Calculated properties

HSE run on CaIn2Te4 [#97], (001) plane strained biaxially by -4.5%, remaining dimensions unchanged finished: CBM effective mass = 0.25 mₑ
r²SCAN run on ScZrCu4Ga2 [#187] finished: mean atoms-in-molecules (AIM) charge on Sc = 1.59 e, mean atoms-in-molecules (AIM) charge on Zr = 1.58 e, mean atoms-in-molecules (AIM) charge on Cu = -0.70 e, mean atoms-in-molecules (AIM) charge on Ga = -0.19 e
r²SCAN+rVV10 run on IrTe2–WS2 monolayer interface finished: work function Φ of the contact = 5.11 eV
HSE run on KLiCu2Br4 [I222], -1% uniaxial strain along [010] finished: softest optical mode frequency at q = 0 (negative if unstable) = 33.24 1/cm
r²SCAN+rVV10 run on I4/mmm Pa(110) on Fddd SrN6(001) finished: minimum interfacial distance = 2.10 Å, interfacial dipole = 0.16 eV
r²SCAN run on TiPd4Cu5 [#2] finished: computed bandgap energy = 0.00 eV
r²SCAN run on SnSi3 [P-4m2] finished: computed minimum vertical band gap = 0.690 eV
HSE06 with spin–orbit coupling run on BiScO4 [P2/c], electrons finished: absolute Seebeck coefficient S(T = 300 K) at doping level N = 1e+18 cm⁻³ = -389 uV/K, absolute Seebeck coefficient S(T = 300 K) at doping level N = 1e+19 cm⁻³ = -200 uV/K, absolute Seebeck coefficient S(T = 300 K) at doping level N = 1e+20 cm⁻³ = -67 uV/K, absolute Seebeck coefficient S(T = 300 K) at doping level N = 1e+21 cm⁻³ = -33 uV/K
r²SCAN+rVV10 run on cubic LuS (100)/hexagonal FeSn (0001) interface finished: ideal work of separation = 2.07 J m⁻², minimum interfacial distance = 2.62 Å, ΔΦ (LuS relative to FeSn) = -2.41 eV
r²SCAN+U run on CaTi2O(PO4)2 [#62] finished: computed bandgap energy = 1.14 eV
r²SCAN run on MoGaSi2 [#136] finished: volumetric mass density = 5.24 g/cc, energy of cohesion = 4.47 eV atom⁻¹
r²SCAN run on Sc2Pt2Ga [#15] finished: V/N = 18.0 Å^3/atom
GGA-PBEsol run on Pt2Pd2Mg [#71] (remark: doubtful: it relaxed to a cell whose proportions differ from the given one's by over 8%) finished: V/N = 14.9 Å^3/atom
r²SCAN run on YNiP [#194] finished: (1/ρ)(dρ/dT) at 300 K = 0.38 % per K, ρ(77 K) = 3.5 micro-ohm cm, 8 nm wire resistivity at 300 K along the best of three axes = 39 micro-ohm cm, current-weighted carrier mean free path ℓ (300 K) = 6.3 nm, Drude lifetime τ_D at T = 300 K = 13 fs, electron thermal conductivity k_e at 300 K (WF law) = 27 W m-1 K-1
r²SCAN run on TaOs3 [#194] finished: elastic shear modulus = 118 GPa, E = 319 GPa
HSE run on PmLuSe3 [#63] (remark: 4f levels left out) finished: computed E_g^dir = 1.56 eV